{"compound": "CdCl6InRb", "space_group": "P312", "method": "DFT-PBEsol", "mean electron effective mass [m_e]": 0.61}
{"compound": "Ag6InSb", "space_group": "P-6m2", "method": "DFT-r2SCAN", "quadrupole coupling size (Sb) [MHz]": 78.8, "highest NQR line (Sb) [MHz]": 23.6}